DFT results

We ran r2SCAN+rVV10 on BiSbS3 (C2/m) and found that its average volume per atom is 25.5 Å3/atom. We ran r2SCAN on TiFePd2 (P4/mmm) and found that its reflectance at a wavelength of 450 nm is 63 %, its reflectance at a wavelength of 550 nm is 62 %, its reflectance at a wavelength of 633 nm is 59 % and its reflectance at a wavelength of 650 nm is 59 %.